Simulation summary

Within r2SCAN+rVV10, ordered ZnSnSb0.5As1.5 in C2 is found to have a vibrational free energy (50 K) of 27 meV/atom, a vibrational free energy (100 K) of 22 meV/atom, a vibrational free energy (200 K) of -1 meV/atom, a vibrational free energy (298 K) of -34 meV/atom, a vibrational free energy (600 K) of -180 meV/atom and a vibrational free energy (1000 K) of -434 meV/atom. Within r²SCAN, CoCr2Se4 in C2/m is found to have a vibrational free energy (50 K) of 31 meV/atom, a vibrational free energy (100 K) of 28 meV/atom, a vibrational free energy (200 K) of 10 meV/atom, a vibrational free energy (298 K) of -19 meV/atom, a vibrational free energy (600 K) of -150 meV/atom and a vibrational free energy (1000 K) of -383 meV/atom. Within r²SCAN, cubic ZnIn2S4 in Fd-3m is found to have a vibrational free energy (50 K) of 36 meV/atom, a vibrational free energy (100 K) of 32 meV/atom, a vibrational free energy (200 K) of 15 meV/atom, a vibrational free energy (298 K) of -12 meV/atom, a vibrational free energy (600 K) of -138 meV/atom and a vibrational free energy (1000 K) of -364 meV/atom. La2Cl5 in P21/m was studied in r2SCAN+rVV10, where its vibrational free energy (50 K) equals 28 meV/atom, its vibrational free energy (100 K) equals 23 meV/atom, its vibrational free energy (200 K) equals 2 meV/atom, its vibrational free energy (298 K) equals -29 meV/atom, its vibrational free energy (600 K) equals -171 meV/atom and its vibrational free energy (1000 K) equals -418 meV/atom. EuCrO4 in I4_1/amd was studied in r²SCAN, where its vibrational free energy (50 K) equals 66 meV/atom, its vibrational free energy (100 K) equals 64 meV/atom, its vibrational free energy (200 K) equals 53 meV/atom, its vibrational free energy (298 K) equals 33 meV/atom, its vibrational free energy (600 K) equals -62 meV/atom and its vibrational free energy (1000 K) equals -243 meV/atom. Mg2CoF6 in R3 was studied in r2SCAN+U, where its vibrational free energy (50 K) equals 57 meV/atom, its vibrational free energy (100 K) equals 55 meV/atom, its vibrational free energy (200 K) equals 46 meV/atom, its vibrational free energy (298 K) equals 29 meV/atom, its vibrational free energy (600 K) equals -62 meV/atom and its vibrational free energy (1000 K) equals -240 meV/atom. marcasite-type OsP2 was studied in r²SCAN, where its vibrational free energy (50 K) equals 56 meV/atom, its vibrational free energy (100 K) equals 55 meV/atom, its vibrational free energy (200 K) equals 46 meV/atom, its vibrational free energy (298 K) equals 29 meV/atom, its vibrational free energy (600 K) equals -61 meV/atom and its vibrational free energy (1000 K) equals -238 meV/atom. Within r2SCAN+rVV10, LiBrO4·3H2O in P63mc is found to have a vibrational free energy (50 K) of 168 meV/atom, a vibrational free energy (100 K) of 167 meV/atom, a vibrational free energy (200 K) of 159 meV/atom, a vibrational free energy (298 K) of 146 meV/atom, a vibrational free energy (600 K) of 76 meV/atom and a vibrational free energy (1000 K) of -61 meV/atom. Within r²SCAN, CuScS2 in C2/m is found to have a vibrational free energy (50 K) of 39 meV/atom, a vibrational free energy (100 K) of 36 meV/atom, a vibrational free energy (200 K) of 21 meV/atom, a vibrational free energy (298 K) of -4 meV/atom, a vibrational free energy (600 K) of -123 meV/atom and a vibrational free energy (1000 K) of -339 meV/atom. Within r²SCAN, MnCo3Al2 in P4/mmm is found to have a vibrational free energy (50 K) of 48 meV/atom, a vibrational free energy (100 K) of 47 meV/atom, a vibrational free energy (200 K) of 37 meV/atom, a vibrational free energy (298 K) of 19 meV/atom, a vibrational free energy (600 K) of -79 meV/atom and a vibrational free energy (1000 K) of -266 meV/atom. Within r²SCAN, PtSn4 in Ccce is found to have a vibrational free energy (50 K) of 18 meV/atom, a vibrational free energy (100 K) of 11 meV/atom, a vibrational free energy (200 K) of -18 meV/atom, a vibrational free energy (298 K) of -59 meV/atom, a vibrational free energy (600 K) of -228 meV/atom and a vibrational free energy (1000 K) of -513 meV/atom. Ba2Si in Pnma was studied in r²SCAN, where its vibrational free energy (50 K) equals 17 meV/atom, its vibrational free energy (100 K) equals 8 meV/atom, its vibrational free energy (200 K) equals -24 meV/atom, its vibrational free energy (298 K) equals -67 meV/atom, its vibrational free energy (600 K) equals -245 meV/atom and its vibrational free energy (1000 K) equals -541 meV/atom. Within r²SCAN, HfO2 in P42/nmc is found to have a vibrational free energy (50 K) of 66 meV/atom, a vibrational free energy (100 K) of 64 meV/atom, a vibrational free energy (200 K) of 54 meV/atom, a vibrational free energy (298 K) of 36 meV/atom, a vibrational free energy (600 K) of -55 meV/atom and a vibrational free energy (1000 K) of -230 meV/atom. Within r²SCAN, Sr4PdTi3O12 in P-1 is found to have a vibrational free energy (50 K) of 60 meV/atom, a vibrational free energy (100 K) of 58 meV/atom, a vibrational free energy (200 K) of 48 meV/atom, a vibrational free energy (298 K) of 29 meV/atom, a vibrational free energy (600 K) of -65 meV/atom and a vibrational free energy (1000 K) of -245 meV/atom. Within r²SCAN, Ba2Cu2GaF12 in P-1 is found to have a vibrational free energy (50 K) of 47 meV/atom, a vibrational free energy (100 K) of 45 meV/atom, a vibrational free energy (200 K) of 31 meV/atom, a vibrational free energy (298 K) of 9 meV/atom, a vibrational free energy (600 K) of -100 meV/atom and a vibrational free energy (1000 K) of -303 meV/atom. matlockite-type TbOCl was studied in r²SCAN, where its vibrational free energy (50 K) equals 46 meV/atom, its vibrational free energy (100 K) equals 43 meV/atom, its vibrational free energy (200 K) equals 28 meV/atom, its vibrational free energy (298 K) equals 4 meV/atom, its vibrational free energy (600 K) equals -109 meV/atom and its vibrational free energy (1000 K) equals -318 meV/atom. Within r²SCAN, SrSi2B2O8 in Pnma is found to have a vibrational free energy (50 K) of 107 meV/atom, a vibrational free energy (100 K) of 106 meV/atom, a vibrational free energy (200 K) of 100 meV/atom, a vibrational free energy (298 K) of 90 meV/atom, a vibrational free energy (600 K) of 29 meV/atom and a vibrational free energy (1000 K) of -100 meV/atom. Sr6YCr(BO3)6 in R-3 was studied in r2SCAN+U, where its vibrational free energy (50 K) equals 88 meV/atom, its vibrational free energy (100 K) equals 87 meV/atom, its vibrational free energy (200 K) equals 78 meV/atom, its vibrational free energy (298 K) equals 62 meV/atom, its vibrational free energy (600 K) equals -18 meV/atom and its vibrational free energy (1000 K) equals -175 meV/atom. MgMn2F6 in R-3 was studied in r2SCAN+U, where its vibrational free energy (50 K) equals 50 meV/atom, its vibrational free energy (100 K) equals 47 meV/atom, its vibrational free energy (200 K) equals 35 meV/atom, its vibrational free energy (298 K) equals 14 meV/atom, its vibrational free energy (600 K) equals -90 meV/atom and its vibrational free energy (1000 K) equals -286 meV/atom. Ba4NiO6 in R-3c was studied in r2SCAN+U, where its vibrational free energy (50 K) equals 46 meV/atom, its vibrational free energy (100 K) equals 43 meV/atom, its vibrational free energy (200 K) equals 29 meV/atom, its vibrational free energy (298 K) equals 5 meV/atom, its vibrational free energy (600 K) equals -107 meV/atom and its vibrational free energy (1000 K) equals -314 meV/atom. Ag2MnGeTe4 in I-42m was studied in r2SCAN+rVV10, where its vibrational free energy (50 K) equals 19 meV/atom, its vibrational free energy (100 K) equals 11 meV/atom, its vibrational free energy (200 K) equals -20 meV/atom, its vibrational free energy (298 K) equals -62 meV/atom, its vibrational free energy (600 K) equals -234 meV/atom and its vibrational free energy (1000 K) equals -523 meV/atom. YMoN3 in Cmcm was studied in r²SCAN, where its vibrational free energy (50 K) equals 73 meV/atom, its vibrational free energy (100 K) equals 71 meV/atom, its vibrational free energy (200 K) equals 63 meV/atom, its vibrational free energy (298 K) equals 47 meV/atom, its vibrational free energy (600 K) equals -35 meV/atom and its vibrational free energy (1000 K) equals -198 meV/atom. Within r2SCAN+rVV10, AgMgZn2Se4 in I-42m is found to have a vibrational free energy (50 K) of 26 meV/atom, a vibrational free energy (100 K) of 20 meV/atom, a vibrational free energy (200 K) of -4 meV/atom, a vibrational free energy (298 K) of -39 meV/atom, a vibrational free energy (600 K) of -189 meV/atom and a vibrational free energy (1000 K) of -449 meV/atom. HfW2O8 in P2_13 was studied in r²SCAN, where its vibrational free energy (50 K) equals 70 meV/atom, its vibrational free energy (100 K) equals 67 meV/atom, its vibrational free energy (200 K) equals 54 meV/atom, its vibrational free energy (298 K) equals 33 meV/atom, its vibrational free energy (600 K) equals -65 meV/atom and its vibrational free energy (1000 K) equals -250 meV/atom. Within r²SCAN, HfZr2C3 in P-3m1 is found to have a vibrational free energy (50 K) of 69 meV/atom, a vibrational free energy (100 K) of 67 meV/atom, a vibrational free energy (200 K) of 60 meV/atom, a vibrational free energy (298 K) of 45 meV/atom, a vibrational free energy (600 K) of -36 meV/atom and a vibrational free energy (1000 K) of -199 meV/atom. ordered CdSnAs1.5P0.5 in C2 was studied in r2SCAN+rVV10, where its vibrational free energy (50 K) equals 28 meV/atom, its vibrational free energy (100 K) equals 22 meV/atom, its vibrational free energy (200 K) equals -1 meV/atom, its vibrational free energy (298 K) equals -35 meV/atom, its vibrational free energy (600 K) equals -182 meV/atom and its vibrational free energy (1000 K) equals -437 meV/atom. Within r²SCAN, Li4MoO5 in P-1 is found to have a vibrational free energy (50 K) of 72 meV/atom, a vibrational free energy (100 K) of 72 meV/atom, a vibrational free energy (200 K) of 66 meV/atom, a vibrational free energy (298 K) of 53 meV/atom, a vibrational free energy (600 K) of -22 meV/atom and a vibrational free energy (1000 K) of -176 meV/atom. litharge (PbO) was studied in r2SCAN+rVV10, where its vibrational free energy (50 K) equals 40 meV/atom, its vibrational free energy (100 K) equals 35 meV/atom, its vibrational free energy (200 K) equals 15 meV/atom, its vibrational free energy (298 K) equals -14 meV/atom, its vibrational free energy (600 K) equals -145 meV/atom and its vibrational free energy (1000 K) equals -376 meV/atom. Within r²SCAN, ordered Mg0.4Cd0.2Zn0.4S in I-4m2 is found to have a vibrational free energy (50 K) of 40 meV/atom, a vibrational free energy (100 K) of 37 meV/atom, a vibrational free energy (200 K) of 21 meV/atom, a vibrational free energy (600 K) of -126 meV/atom and a vibrational free energy (1000 K) of -344 meV/atom. Within r²SCAN, BaB4O7 in Pmn21 is found to have a vibrational free energy (50 K) of 117 meV/atom, a vibrational free energy (100 K) of 116 meV/atom, a vibrational free energy (200 K) of 112 meV/atom, a vibrational free energy (298 K) of 104 meV/atom, a vibrational free energy (600 K) of 52 meV/atom and a vibrational free energy (1000 K) of -65 meV/atom. Mg3CoO4 in Cmmm was studied in r2SCAN+U, where its vibrational free energy (50 K) equals 70 meV/atom, its vibrational free energy (100 K) equals 69 meV/atom, its vibrational free energy (200 K) equals 64 meV/atom, its vibrational free energy (298 K) equals 52 meV/atom, its vibrational free energy (600 K) equals -21 meV/atom and its vibrational free energy (1000 K) equals -173 meV/atom. Within r²SCAN, Ta2RuPtSn2 in I-42d is found to have a vibrational free energy (50 K) of 29 meV/atom, a vibrational free energy (100 K) of 25 meV/atom, a vibrational free energy (200 K) of 6 meV/atom, a vibrational free energy (298 K) of -25 meV/atom, a vibrational free energy (600 K) of -162 meV/atom and a vibrational free energy (1000 K) of -403 meV/atom.